Q: What does r²SCAN give for Y3PdCu2 (P4/mmm, tetragonal)?
A: The absolute value of the nuclear quadrupole coupling constant of copper is 3.19 MHz and the max. NQR freq. (Cu) is 1.60 MHz.

Task: estimate the r²SCAN result for Zr2Ni4AlSb (P-3m1, trigonal).
Answer: absolute value of the nuclear quadrupole coupling constant of aluminum 15.5 MHz, max. NQR freq. (Al) 4.64 MHz, electric field gradient Vzz at Sb 8.34 ×10²¹ V/m², ηQ(Sb) 0.00, absolute value of the nuclear quadrupole coupling constant of antimony 110 MHz and max. NQR freq. (Sb) 32.9 MHz

Q: What does r2SCAN+rVV10 give for C14H14O2S2 (C2/c)?
A: The absolute value of the nuclear quadrupole coupling constant of sulfur is 46.4 MHz and the max. NQR freq. (S) is 24.6 MHz.

Q: What does r2SCAN+U give for Li2CoSi2O6 (Fdd2, orthorhombic)?
A: The absolute value of the nuclear quadrupole coupling constant of cobalt is 15.4 MHz, the max. NQR freq. (Co) is 3.29 MHz, the electric field gradient Vzz at Si is -2.86 ×10²¹ V/m² and the ηQ(Si) is 0.72.

Task: estimate the r²SCAN result for Hf3Zr3TaN8 (R-3m, rhombohedral).
Answer: absolute value of the nuclear quadrupole coupling constant of zirconium 5.87 MHz, max. NQR freq. (Zr) 1.57 MHz, electric field gradient Vzz at Ta 2.50 ×10²¹ V/m², ηQ(Ta) 0.00, absolute value of the nuclear quadrupole coupling constant of tantalum 192 MHz and max. NQR freq. (Ta) 41.1 MHz

Q: What does r²SCAN give for Sr2MgCu3Ga4 (P-4m2, tetragonal)?
A: The absolute value of the nuclear quadrupole coupling constant of magnesium is 2.80 MHz and the max. NQR freq. (Mg) is 0.841 MHz.

Task: estimate the r²SCAN result for Ir2HfGa (I4/mmm, tetragonal).
Answer: absolute value of the nuclear quadrupole coupling constant of gallium 4.76 MHz and max. NQR freq. (Ga) 2.38 MHz

Q: What does r²SCAN give for LaZn2InAl (I-4m2, tetragonal)?
A: The absolute value of the nuclear quadrupole coupling constant of zinc is 3.15 MHz, the max. NQR freq. (Zn) is 0.905 MHz, the electric field gradient Vzz at In is -9.86 ×10²¹ V/m², the ηQ(In) is 0.00, the absolute value of the nuclear quadrupole coupling constant of indium is 184 MHz and the max. NQR freq. (In) is 30.7 MHz.

Task: estimate the r²SCAN result for SrZnAsH (P4/nmm, tetragonal).
Answer: absolute value of the nuclear quadrupole coupling constant of zinc 2.45 MHz, max. NQR freq. (Zn) 0.734 MHz, electric field gradient Vzz at As 0.43 ×10²¹ V/m², ηQ(As) 0.00, absolute value of the nuclear quadrupole coupling constant of arsenic 3.21 MHz and max. NQR freq. (As) 1.60 MHz

Task: estimate the r²SCAN result for CaLa2Si2 (P4/mbm, tetragonal).
Answer: absolute value of the nuclear quadrupole coupling constant of lanthanum 50.0 MHz, max. NQR freq. (La) 10.5 MHz, electric field gradient Vzz at Si 2.66 ×10²¹ V/m² and ηQ(Si) 0.16

Task: estimate the r²SCAN result for YRh2Ga3 (P6/mmm).
Answer: absolute value of the nuclear quadrupole coupling constant of gallium 46.3 MHz and max. NQR freq. (Ga) 24.6 MHz

Task: estimate the r2SCAN+rVV10 result for C8H8Cl4N4Zn (Cmcm, orthorhombic).
Answer: absolute value of the nuclear quadrupole coupling constant of nitrogen 2.31 MHz and max. NQR freq. (N) 2.02 MHz